compound, symmetry, case, theory, remark, highest zone-center phonon frequency [cm-1]
tetragonal HfAg2, "P4/nmm, tetragonal", -, PBEsol, without LO-TO splitting, 169
Ra2AsI, R-3m, -3% uniaxial strain along [11-20], r2SCAN, without LO-TO splitting, 135
chalcopyrite magnesium silicon phosphide, "I-42d, tetragonal", -, r2SCAN, without LO-TO splitting, 481
monoclinic Nb2BiO6, "C2/m, monoclinic", -, MACE-MPA-0 (machine-learned potential), without LO-TO splitting, 623
MnGaSi, I4/mmm, -1% biaxial strain in the (001) plane, r2SCAN, without LO-TO splitting, 484
TiWMn4, F-43m, -, SevenNet-l3i5 (machine-learned potential), without LO-TO splitting, 341
TiF2, R3m, -, rVV10, without LO-TO splitting, 548
orthorhombic La3AlS6, "Cmc2_1, orthorhombic", -, r2SCAN+rVV10, without LO-TO splitting, 448
rhombohedral ordered GeTe0.75Se0.25, "R3m, rhombohedral", -, r2SCAN+rVV10, without LO-TO splitting, 176
tetragonal Sr5EuMg2Ag4, "I4/mmm, tetragonal", -, r2SCAN, without LO-TO splitting, 168
hexagonal Sn2PbSi, "P-6m2, hexagonal", under uniaxial strain of -3% in the [0001] direction, HSEsol, without LO-TO splitting, 440
monoclinic C6H16Br4Cu2N2, "P2_1/c, monoclinic", -, r2SCAN+rVV10, without LO-TO splitting, 3194
monoclinic MgPb2SnSe4, "C2/m, monoclinic", external pressure of 1 GPa, HSE06, without LO-TO splitting, 200
tetragonal MgCd2Hg2Se5, "I-4m2, tetragonal", under uniaxial strain of -1.2% in the [110] direction, r2SCAN, without LO-TO splitting, 296
orthorhombic BaAl2Si3O4N4, "Cmc2_1, orthorhombic", -, r2SCAN, has imaginary modes; without LO-TO splitting, 1074
Ti3Pt3Pb2Si, P3m1, -, r2SCAN, without LO-TO splitting, 326
trigonal Co6N, "P-31m, trigonal", -, PBEsol, without LO-TO splitting, 579
tetragonal Sr2Cr3As2O2, "I-4m2, tetragonal", external pressure of 4 GPa, MACE-MPA-0 (machine-learned potential), without LO-TO splitting, 508
Ag2CdSiTeS3, Cm, -, r2SCAN, without LO-TO splitting, 499
trigonal YAlN2, "P3m1, trigonal", under biaxial strain of -1% in the (10-10) plane, PBEsol, without LO-TO splitting, 712
rhombohedral BiAlSe2, "R-3m, rhombohedral", -, r2SCAN+rVV10, has imaginary modes; without LO-TO splitting, 366
cubic SrMg4Sc, "F-43m, cubic", "uniaxial [110] strain of +2.4%, laterally clamped", PBEsol, without LO-TO splitting, 313
rhombohedral La2AsTe, "R-3m, rhombohedral", under biaxial strain of -1% in the (11-20) plane, PBEsol, without LO-TO splitting, 182
tetragonal GeS2 (germanium disulfide), "I-42d, tetragonal", "uniaxial [110] strain of +2.4%, laterally clamped", r2SCAN, without LO-TO splitting, 401
monoclinic LiBa3IrO6, "C2/c, monoclinic", -, r2SCAN, without LO-TO splitting, 661
tetragonal MgZnGeO4, "P4_122, tetragonal", -, r2SCAN, without LO-TO splitting, 729
monoclinic NaLi3B2F10, "C2/m, monoclinic", under biaxial strain of +1% in the (001) plane, HSE06, without LO-TO splitting, 1108
hexagonal LaSH, "P6_3/mmc, hexagonal", -, r2SCAN, without LO-TO splitting, 1057
MnRhO4, P21, -, r2SCAN+D3(BJ), doubtful; without LO-TO splitting, 596
tetragonal LaScCu2, "P4/mmm, tetragonal", at the lattice parameters of LaScZn2, PBEsol, without LO-TO splitting, 179
Sr2RuGa, R3m, at 4.5 GPa, r2SCAN, without LO-TO splitting, 272
Ca6ZrSe8, Fm-3m, -, r2SCAN+rVV10, without LO-TO splitting, 267